Simulation summary

When YTaSe6 in Pm, monoclinic is calculated with r2SCAN+D3(BJ), the volume of the conventional unit cell (Z = 1) is 188.0 Å³ and the volume per atom is 23.50 Å³. We ran r2SCAN50 on CsAlSeS in Ama2, orthorhombic and found that its volume of the conventional unit cell (Z = 4) is 574.5 Å³ and its volume per atom is 35.90 Å³. When FePd6 in C2/m, monoclinic is calculated with r²SCAN, the volume of the conventional unit cell (Z = 2) is 204.8 Å³ and the volume per atom is 14.63 Å³. We ran PBEsol on Ba2Ti2S5O in I4/mmm, tetragonal and found that its volume of the conventional unit cell (20 atoms) is 399.8 Å³ and its volume per atom is 19.99 Å³. We ran PBE+D3(BJ) on WReS3Te in P3m1, trigonal and found that its volume of the conventional unit cell (Z = 1) is 114.9 Å³. When Au in Im-3m is calculated with LDA, the volume of the conventional unit cell (2 atoms) is 33.66 Å³. We ran BEEF-vdW on Ba2MgInAl6 in C222, orthorhombic and found that its volume of the conventional unit cell (Z = 2) is 502.3 Å³. We ran PBE on VFeNiB in I-4, tetragonal and found that its volume of the conventional unit cell is 319.4 Å³ and its number of atoms in the cell is 32. We ran r2SCAN+rVV10+SOC on GeSc2Te4 in R3m, rhombohedral and found that its volume of the conventional unit cell (hexagonal axes, Z = 3) is 621.1 Å³. When Li2BiNbO6 in R-3, rhombohedral is calculated with PET-OMat-S (machine-learned potential), the volume of the conventional unit cell (hexagonal axes, Z = 3) is 352.0 Å³. When SnGe5Se6 in Pm, monoclinic is calculated with PET-MAD-S 1.6 (machine-learned potential), the volume of the conventional unit cell (12 atoms) is 294.7 Å³. We ran r²SCAN on MnNi6As in Fm-3m, cubic and found that its volume of the conventional unit cell is 358.7 Å³ and its number of atoms in the cell is 32. We ran SevenNet-l3i5 (machine-learned potential) on KB2SbO6 in R-3, rhombohedral and found that its volume of the conventional unit cell (hexagonal axes) is 391.0 Å³, its number of formula units Z is 3 and its volume per atom is 13.03 Å³. When Zn2SSe in P-4m2 is calculated with LAK, the volume of the conventional unit cell is 87.78 Å³, the number of formula units Z is 1 and the volume per atom is 21.94 Å³. We ran PBEsol on CaMgO2 in P4/mmm and found that its volume of the conventional unit cell is 46.98 Å³, its number of atoms in the cell is 4 and its volume per atom is 11.74 Å³. We ran PBEsol on LiTiPd2 in Fm-3m, cubic and found that its volume of the conventional unit cell (16 atoms) is 224.9 Å³. When AlWCo4 in F-43m, cubic is calculated with PET-OMat-S (machine-learned potential), the volume of the conventional unit cell is 283.2 Å³ and the number of atoms in the cell is 24. When ordered Ga0.4Al0.6As in I-4m2, tetragonal is calculated with CHGNet 0.3.0 (machine-learned potential), the volume of the conventional unit cell is 473.3 Å³ and the number of atoms in the cell is 20. When InNb6S8 in P-3, trigonal is calculated with r²SCAN, the volume of the conventional unit cell is 275.1 Å³ and the number of atoms in the cell is 15. When ZnHgS2 in P3m1 is calculated with PBE0, the volume of the conventional unit cell is 182.5 Å³, the number of formula units Z is 2 and the volume per atom is 22.82 Å³. We ran vdW-DF-cx on NaCl-type gallium telluride and found that its volume of the conventional unit cell (8 atoms) is 205.5 Å³. When Ca2AgSb in Fm-3m, cubic is calculated with LDA, the volume of the conventional unit cell is 389.2 Å³ and the number of atoms in the cell is 16. When Ba2SrAl2N4 in P2/c, monoclinic is calculated with r²SCAN, the volume of the conventional unit cell is 614.5 Å³, the number of formula units Z is 4 and the volume per atom is 17.07 Å³. When CH5NO2 in Pc is calculated with HSE06+D3 (remark: doubtful: two programs disagree under rVV10), the volume of the conventional unit cell is 155.2 Å³ and the number of formula units Z is 2. When Ba4CoFeN4 in P21/m, monoclinic is calculated with r²SCAN, the volume of the conventional unit cell is 1335 Å³, the number of formula units Z is 6 and the volume per atom is 22.25 Å³. We ran PW91 on magnesium germanium nitride in R3m, rhombohedral and found that its volume of the conventional unit cell (hexagonal axes) is 151.2 Å³, its number of atoms in the cell is 12 and its volume per atom is 12.60 Å³. We ran HSE06 on chalcopyrite cadmium silicon arsenide in I-42d, tetragonal and found that its volume of the conventional unit cell (16 atoms) is 382.8 Å³. When MgZnCd2O4 in Pmmm is calculated with SevenNet-0 (machine-learned potential), the volume of the conventional unit cell is 96.43 Å³ and the number of formula units Z is 1. When magnesium telluride in P-6m2, hexagonal is calculated with r²SCAN, the volume of the conventional unit cell is 55.40 Å³ and the number of atoms in the cell is 2. We ran r²SCAN on Na2Cd2SSe2 in C2/m, monoclinic and found that its volume of the conventional unit cell is 374.9 Å³ and its number of formula units Z is 2. When CaMg4NbO6 in C2/m, monoclinic is calculated with r²SCAN, the volume of the conventional unit cell (24 atoms) is 251.6 Å³. We ran PBEsol on CsBaSb in P63/mmc, hexagonal and found that its volume of the conventional unit cell is 240.7 Å³ and its number of atoms in the cell is 6.